Computed values

Calculations on TiMo5 (C2/m) with DFT (r2SCAN) yield a minimum matching area on GaN(0001) within 2% lattice mismatch of 123 Å² and an in-plane strain for the best simple epitaxial match to (0001)-oriented GaN of 7.0 %.